At the r²SCAN level, NaAmIrH6 [F-43m] shows a VB effective density of states at 300 K of 3.8e+21 per cm³ and a separation of the two highest valence bands in the VBM spin channel of 0.00 eV.